DFT results

compound; space group; system; theory; result
ScMnFe4; F-43m; -; hybrid DFT (HSE06); "density of states within about 0.4 eV of the Fermi energy 0.608 states/eV per atom; degree of spin polarisation around EF -51.10 %; largest local magnetic moment (spin contribution) 4.195 μ_B"
D022 VAl3; I4/mmm; Li substituting for V, 1 in 9; r2SCAN+SOC; density of states within about 0.4 eV of the Fermi energy 0.257 states/eV per atom
InAl2N2As; P3m1; -; AM05; density of states within about 0.4 eV of the Fermi energy 0.203 states/eV per atom
VRuPtNi; Pmmm; Nb substitutional on vanadium, 1 out of 8; DFT (r2SCAN); density of states within about 0.4 eV of the Fermi energy 0.872 states/eV per atom
Ta7Ru6B8; P6/m; -; DFT (r2SCAN); density of states within about 0.4 eV of the Fermi energy 0.367 states/eV per atom
RuCu3O6; R-3; Ir substitutional on Ru (site 1 of 2), 1 out of 4; DFT (PBEsol); "density of states within about 0.4 eV of the Fermi energy 0.639 states/eV per atom; degree of spin polarisation around EF 6.10 %; net spin magnetisation per cell 3.036 μ_B; largest local magnetic moment (spin contribution) 0.683 μ_B"
W2IrCo; P4/mmm; Ni substitutional on Co, 1 out of 8; r2SCAN+rVV10; density of states within about 0.4 eV of the Fermi energy 0.502 states/eV per atom
Sb3S2; R-3m; -; SCAN; density of states within about 0.4 eV of the Fermi energy 0.513 states/eV per atom